{"formula": "Rb4Mg3VF12", "sg": "Im-3m, cubic", "xc": "r²SCAN+U", "E(VB) − E(VB−1) in the spin channel of the valence-band maximum [eV]": 0.00}
{"formula": "CuCdSnO4", "sg": "Imma", "xc": "r2SCAN meta-GGA", "E(VB) − E(VB−1) in the spin channel of the valence-band maximum [eV]": 0.00}
{"formula": "Rb3CeSc2S6", "sg": "C2/m, monoclinic", "xc": "r²SCAN+rVV10", "E(VB) − E(VB−1) in the spin channel of the valence-band maximum [eV]": 1.97, "absolute VBM↑–VBM↓ separation [eV]": 1.94}
{"formula": "Rb2Nd2PaSe6", "sg": "C2/m, monoclinic", "xc": "r²SCAN+rVV10", "E(VB) − E(VB−1) in the spin channel of the valence-band maximum [eV]": 1.78, "absolute VBM↑–VBM↓ separation [eV]": 1.78}
{"formula": "SrOsTeO6", "sg": "P312, trigonal", "xc": "r2SCAN meta-GGA", "E(VB) − E(VB−1) in the spin channel of the valence-band maximum [eV]": 0.62}
{"formula": "KBaUBr6", "sg": "P-31c, trigonal", "xc": "r²SCAN+U", "E(VB) − E(VB−1) in the spin channel of the valence-band maximum [eV]": 0.00, "absolute VBM↑–VBM↓ separation [eV]": 2.42}
{"formula": "KCo(SO4)2", "sg": "C2/m, monoclinic", "xc": "r²SCAN+U", "E(VB) − E(VB−1) in the spin channel of the valence-band maximum [eV]": 0.07}
{"formula": "Cs2NaAmF6", "sg": "Fm-3m", "xc": "r2SCAN meta-GGA", "E(VB) − E(VB−1) in the spin channel of the valence-band maximum [eV]": 0.00}
{"formula": "MgFeTi(PO4)3", "sg": "R3c, rhombohedral", "xc": "r²SCAN+U", "E(VB) − E(VB−1) in the spin channel of the valence-band maximum [eV]": 0.01}
{"formula": "FeRuO4", "sg": "P21/c, monoclinic", "xc": "r²SCAN+U", "E(VB) − E(VB−1) in the spin channel of the valence-band maximum [eV]": 0.22}
{"formula": "Li2CrCl4", "sg": "C2/m, monoclinic", "xc": "r²SCAN+U", "E(VB) − E(VB−1) in the spin channel of the valence-band maximum [eV]": 1.01}
{"formula": "La2CoPdO6", "sg": "P21/c, monoclinic", "xc": "r²SCAN+U", "E(VB) − E(VB−1) in the spin channel of the valence-band maximum [eV]": 0.05}
{"formula": "PbNiUO6", "sg": "P312, trigonal", "xc": "r²SCAN+U", "E(VB) − E(VB−1) in the spin channel of the valence-band maximum [eV]": 0.02}
{"formula": "tetragonal Ba2YCu3O6", "xc": "r2SCAN meta-GGA", "E(VB) − E(VB−1) in the spin channel of the valence-band maximum [eV]": 0.00}
{"formula": "GdHAt2", "sg": "P63/mmc, hexagonal", "xc": "r²SCAN+rVV10", "E(VB) − E(VB−1) in the spin channel of the valence-band maximum [eV]": 0.05}
{"formula": "Li4RhOsO6", "sg": "C2, monoclinic", "xc": "r2SCAN meta-GGA", "E(VB) − E(VB−1) in the spin channel of the valence-band maximum [eV]": 0.02}